intermetallic ZnAl3 (space group P4/mmm)
functional: DFT (PBEsol)
unit-cell volume (Z = 1): 62.79 Å³

Mg3ZnC4N8 (space group R-3m)
functional: vdW-DF2
unit cell volume (hexagonal axes): 546.3 Å³
number of formula units Z: 3
volume per atom: 11.38 Å³